Simulation summary

When NaPF6 (Fm-3m) is calculated with PBEsol, the cell volume is 483.4 Å³ and the number of atoms in the cell is 32.

We ran r²SCAN on Ca3Rh4Si4 (I-43m) and found that its cell volume (Z = 2) is 405.9 Å³ and its volume per atom is 18.45 Å³.